Simulation summary

| Crystal | Space group | System | Method | Remark | Result | measured |
|---|---|---|---|---|---|---|
| Hf2Mn4Ga3C3 | Cmcm, no. 63 | - | r2SCAN meta-GGA | - | density 9.07 g/cm³; energy above competing phases 93 meV/atom; cohesive energy 5.16 eV/atom; states at Fermi level 0.35 per eV per atom | - |
| Zr3Cu3O | Fd-3m, no. 227 | - | r2SCAN meta-GGA | - | density 7.71 g/cm³; energy above competing phases 52 meV/atom; cohesive energy 5.43 eV/atom; states at Fermi level 0.74 per eV per atom | - |
| lithium manganate(V) (Li3MnO4) | P-43m, no. 215 | - | r²SCAN+U | - | density 2.83 g/cm³; energy above competing phases 91 meV/atom | - |
| Ho2Ru3Ga9 | Cmcm | - | r2SCAN meta-GGA | - | density 9.09 g/cm³; energy above competing phases -8 meV/atom; states at Fermi level 0.43 per eV per atom | - |
| zinc aluminum selenide (ZnAl2Se4) | Cm, no. 8 | - | r2SCAN meta-GGA | - | density 3.57 g/cm³; energy above competing phases 154 meV/atom; cohesive energy 3.52 eV/atom | ZnAl2Se4 (I-4): density 4.37 g/cm³ (direct experimental density, not x-ray) |
| Ta4Si | Pbcm | - | r2SCAN meta-GGA | - | density 14.71 g/cm³; energy above competing phases 91 meV/atom; cohesive energy 7.60 eV/atom; states at Fermi level 0.80 per eV per atom | - |
| amorphous germanium-tellurium-selenium (47 at.% Ge, 36 at.% Te and 17 at.% Se) | - | - | r²SCAN+rVV10 | a learned potential made the glass | density 5.24 g/cm³ | - |
| IrPdCuAl | F-43m, no. 216 | -1% uniaxial strain along [110] | r2SCAN meta-GGA | - | density 12.16 g/cm³; mean distance to the nearest neighbour 2.576 Å; shortest distance from Cu to its first shell of neighbours 2.577 Å; longest distance from Cu to its first shell of neighbours 2.591 Å; mean transverse strain 0.345 % | - |
| Gd4SnPTe2 | Imma, no. 74 | C2/m order with 46% unlike pairs | DFT (PBEsol) | - | density 7.767 g/cm³; mean distance to the nearest neighbour 2.953 Å; lattice constant a 8.487 Å; lattice constant b 8.610 Å; lattice constant c 12.10 Å | - |
| amorphous Si-Ta-Sc-O (cation ratio Si:Ta:Sc = 50:39:11) | - | - | a learned potential | - | density 4.332 g/cm³; number density 66.169 atoms/nm³; mean coordination of the cations 4.680 | - |
| PbMg2O4 | Fd-3m, no. 227 | - | r2SCAN meta-GGA | - | density 6.39 g/cm³; energy above competing phases -2 meV/atom; cohesive energy 4.63 eV/atom | - |
| amorphous Si-Al-O (cation ratio Si:Al = 72:28) | - | - | r²SCAN+rVV10 | a learned potential made the glass | density 2.383 g/cm³; Young's modulus 74.742 GPa; mean coordination of the cations 4.028; mean bond length 1.659 Å; formation energy -2.996 eV/atom | - |
| Sr3Ta5O15 | P4/mbm, no. 127 | - | r2SCAN meta-GGA | - | density 7.63 g/cm³; energy above competing phases 32 meV/atom; cohesive energy 7.06 eV/atom; states at Fermi level 0.11 per eV per atom | - |
| Fe2Ni3 | I4/mmm, no. 139 | - | r2SCAN meta-GGA | - | density 8.69 g/cm³; energy above competing phases 31 meV/atom; cohesive energy 4.73 eV/atom; states at Fermi level 0.62 per eV per atom | - |